Crystal	Symmetry	Case	Method	Remark	Result
Ca2Pd3Ga4Al	P-4m2, tetragonal	-	r²SCAN	-	plasma frequency ω_p 5.24 eV; RMS Fermi velocity 6.70 ×10⁵ m/s; λ × ρ_0 12.3 ×10⁻¹⁶ Ω m²; lowest Drude plasma frequency 3.31 eV; highest plasma frequency ω_p in any direction 5.98 eV; best-axis ρλ 9.48 ×10⁻¹⁶ Ω m²
Ti6P2N	C2/m, monoclinic	-	r²SCAN	-	density of states at the Fermi level 0.69 per eV per atom
Au7Sn	Fm-3m, cubic	-	HSE	-	K_0 131 GPa
PbZrF6	Cmme, orthorhombic	-	r2SCAN shifted to the HSE06 gap + SOC	-	refractive index n along [100] at λ = 589 nm 1.72; RI at 589 nm (along b) 1.73; refractive index n in the crystallographic c direction at λ = 589 nm 1.72
Ti6InBi	Amm2, orthorhombic	-	r²SCAN	-	absolute value of eQV_zz/h at the bismuth nucleus 72.9 MHz; highest Bi NQR frequency 12.2 MHz
CaSO4(100) (Cmcm)/HfPdSn(110) (F-43m)	-	-	r2SCAN+rVV10	-	W_sep 1.17 J/m²; closest atomic contact across the interface 2.15 Å; interface dipole Δ -0.60 eV
Sc2Ni2In	Cmmm, orthorhombic	-	r²SCAN	-	plasma frequency ω_p 4.55 eV; RMS Fermi velocity 4.82 ×10⁵ m/s; λ × ρ_0 12.6 ×10⁻¹⁶ Ω m²; lowest Drude plasma frequency 2.69 eV; highest plasma frequency ω_p in any direction 5.34 eV; best-axis ρλ 9.36 ×10⁻¹⁶ Ω m²
CaAl2S4	Fddd, orthorhombic	-	r2SCAN+U, at the ground state's structure	-	estimated energy of the trivalent cerium 5d state below the bottom of the conduction band 1.48 eV
Ca(H2PO4)2·H2O(001) slab	P-1, triclinic	top layer H, then H and O	r2SCAN+rVV10	-	specific surface energy 0.41 J/m²
Ca2MnMoO6	I4/m, tetragonal	-	MS0	doubtful	DOS within ~0.2 eV of E_F 0.286 states/eV per atom; degree of spin polarisation around E_F -89.94 %; largest on-site spin moment 2.068 μ_B
layered LiRhO2	R-3m, rhombohedral	electron carriers	HSE06 + SOC	-	S at carrier concentration 1e+18 cm⁻³ and T = 900 K -811 μV K⁻¹; S at carrier concentration 1e+19 cm⁻³ and T = 900 K -612 μV K⁻¹; S at carrier concentration 1e+20 cm⁻³ and T = 900 K -415 μV K⁻¹; S at carrier concentration 1e+21 cm⁻³ and T = 900 K -223 μV K⁻¹
Y6P3Te2S	C2/m, monoclinic	-	LDA	doubtful: it includes the strain energy of another functional's geometry	ΔH_mix relative to Y2PTe (R-3m) and Y2PS (R-3m) 33.90 meV atom⁻¹
RbCrUO6(OH)·H2O	P21/c, monoclinic	-	r²SCAN	-	root mean square displacement (RMSD) of U along the crystallographic a axis at 298 K 0.123 Å; root-mean-square displacement of uranium atoms along b at 298 K 0.112 Å; square root of the c-axis mean-square displacement (MSD) of U at 298 K 0.101 Å; root mean square displacement (RMSD) of O along the crystallographic a axis at 298 K 0.170 Å; root-mean-square displacement of oxygen atoms along b at 298 K 0.154 Å; square root of the c-axis mean-square displacement (MSD) of O at 298 K 0.160 Å
NiCo2AsO6	R3	-	r2SCAN+U	-	EFG V_zz (Ni) 0.174 ×10²¹ V/m²; EFG asymmetry (Ni) 0.00; absolute value of eQV_zz/h at the nickel nucleus 0.683 MHz; highest Ni NQR frequency 0.342 MHz; EFG V_zz (As) 1.42 ×10²¹ V/m²; EFG asymmetry (As) 0.00
Tl5PS4Br2	Amm2, orthorhombic	-	r2SCAN+rVV10	-	EFG V_zz (P) -0.56 ×10²¹ V/m²; EFG asymmetry (P) 0.41; EFG V_zz (Br) -6.75 ×10²¹ V/m²; EFG asymmetry (Br) 0.09; absolute value of eQV_zz/h at the bromine nucleus 50.4 MHz; highest Br NQR frequency 25.2 MHz
TaOsSb	F-43m	-	r²SCAN	-	electron DOS effective mass 0.68 m_e; conduction band effective density of states N_c at room temperature 1.4e+19 cm^-3; ΔE to next CB 1.56 eV; hole eff. mass 0.58 m_e; density of states effective mass of holes 2.3 m_e; 300 K effective density of valence-band states N_V 9e+19 cm^-3
Zr–Ni glass (62 at.% Zr and 38 at.% Ni)	-	-	r²SCAN	a learned potential made the glass	harmonic vibrational heat capacity per unit mass at 500 K 0.311 J/g·K; harmonic vibrational heat capacity per unit mass at 600 K 0.313 J/g·K
Sr2PdPt3Si4	P-4m2	-	r²SCAN	-	shear modulus 47.1 GPa; E-modulus 125 GPa; lateral contraction ratio ν 0.33; crystallographic density D_x 8.87 g/cm^3; incompressibility K 122 GPa; A_U 0.88
Nd3ScBi5	P63/mcm, hexagonal	-	r2SCAN+rVV10	-	current spin polarisation (positive for majority spin) 0.00 %; rms Fermi velocity 7.16 10⁵ m/s; minimum directional plasma frequency 2.08 eV; ρ_0λ 29.6 10⁻¹⁶ Ω m²; ρλ figure of merit along the optimum axis 13.4 10⁻¹⁶ Ω m²; (ρλ)_max (worst axis) 73.9 10⁻¹⁶ Ω m²
Mn2Hf3Si4	C2/m, monoclinic	+2.25% biaxial strain in the (001) plane	r²SCAN	-	DOS within ~0.2 eV of E_F 0.502 states/eV per atom; average in-plane normal stress (+ tensile, − compressive) 7.420 GPa
CuGaTeS	Cc, monoclinic	+1% biaxial strain in the (001) plane	GGA-PBEsol	-	mean atomic volume 22.4 Å³ per atom
Th3AmO8	R-3m, rhombohedral	-	r²SCAN	-	energy above hull (E_hull) 21 meV atom⁻¹; energy of cohesion 7.47 eV atom⁻¹; crystallographic density D_x 10.36 g/cm^3; ΔE_f with SOC -3.928 eV atom⁻¹
LaMnC2	Cc, monoclinic	-	r2SCAN + SOC	-	magnetocrystalline anisotropy energy per unit volume 0.24 MJ/m³; anisotropy energy E_ani 0.086 meV per magnetic atom; anisotropy field 1.3 T; magnetic hardness parameter κ 1.18; theoretical (BH)_max 43 kJ/m³; spin contribution to the magnetization 0.46 T
Cu2RhIrRe2S8	I-42m, tetragonal	-	HSE	-	mean atomic volume 16.6 Å³ per atom